First-principles data

Task: estimate the DFT-HSE06 result for aluminum on the calcium site (AlCa) in Al2CaTe4 (P4/nbm, tetragonal) (remark: further charges may be stable).
Answer: ε(+/-) − Ev 0.84 eV and Ec − ε(+/-) 1.14 eV

Q: What does DFT-r2SCAN give for Hg3MgS2Te2 (Pm, monoclinic)?
A: The lowest zone-centre optic mode frequency (negative when imaginary) is 12.20 cm^-1.